Simulation summary

Ti2Al2C3 (C2/m), +2.25% shear strain between [001] and [010]
functional: r2SCAN
electronic density of states near the Fermi level (within about 0.2 eV): 0.342 states/eV per atom
strain-induced change in total energy: 2.008 meV per atom
shear stress component: 2.534 GPa

GaCo5Mn4 (P4/mmm, #123)
functional: r2SCAN
Mn 3d partial density of states at the Fermi level per eV per Mn atom: 0.60
Co 3d partial density of states at the Fermi level per eV per Co atom: 0.64
Ga 4s partial density of states at the Fermi level per eV per Ga atom: 0.013
Ga 4p partial density of states at the Fermi level per eV per Ga atom: 0.16

elpasolite GaNaRb2F6
functional: r2SCAN with spin–orbit coupling
Δ_SO: 0.032 eV
valence-band spin splitting: 0.00 meV
α (VB spin splitting): 0.00 eV Å
spin splitting of the conduction band: 0.00 meV
spin-splitting coefficient α_CB: 0.00 eV Å

ZnAgAu2Ti2Mg2 (P-4m2, #115)
functional: PET-MAD-S 1.6 (machine-learned potential)
lowest optical-branch frequency at the BZ center (negative for an imaginary mode): 20.25 cm-1

Al2In2PAs3(11-20) surface (P3m1, #156), 6.2 Å film
functional: PET-OMAD-S (machine-learned potential)
γ_surf: 0.60 J m-2

LiK2SbO4 (I-4, #82)
functional: r2SCAN with spin–orbit coupling
band gap E_g including spin-orbit coupling (r2SCAN): 3.60 eV

TiCuLa2S5 (Cmc2_1, #36)
functional: r2SCAN shifted to the HSE06 gap
index of refraction for a-polarized light (589 nm): 3.44
refractive index n along [010] at λ = 589 nm: 3.62
RI at 589 nm (along c): 3.25

SrIBr2 (C2/m, #12)
functional: r2SCAN+rVV10
electron effective mass m_e* at 28° from the (001) normal: 5.9 m0
electron effective mass along [010]: 7.5 m0
conduction-band effective mass at 9° from [10−1]: 17 m0

GeAsSe (Pnna, #52), V_As defect
functional: HSE06
ZPL position for electron capture by a center of charge 0: 1.30 eV
average phonon energy for electron capture in charge state 0: 17 meV

TiCo3B2 (P6/mmm)
functional: r2SCAN
ρ × λ (worst axis): 27.3 ×10⁻¹⁶ Ω m²

SnAu3Y4 (Pmm2, #25)
functional: r2SCAN
spectral extent of optical hyperbolicity: 0.00 eV
average interband ε₂ between 800 and 2500 nm: 32

VGdO4 (I4_1/amd, #141), As_O defect, 1 in 24
functional: PBEsol
substitution energy E_sub: 7.05 eV

In2Se5 (I4/m, #87), at 600 K
functional: r2SCAN+rVV10
phonon thermal conductivity along the a axis: 1.1 W/(m K)
κ_ph ∥ b: 1.1 W/(m K)
κ_L along c: 1.4 W/(m K)

Mo0.25W0.75Te2 on WTeSe
functional: r2SCAN+rVV10
areal binding energy: 17.49 meV/Å²
vdW gap width: 3.693 Å
interface dipole barrier: -0.069 eV

GaCu6Si (P-6m2, #187)
functional: r2SCAN
perceptual lightness L*: 74
CIELAB chroma: 10

ScGe on GaN(0001)
functional: r2SCAN with HSE06 band edges
remark: this method failed its lab check
n-type barrier height: -0.45 eV
p-type barrier height: 3.60 eV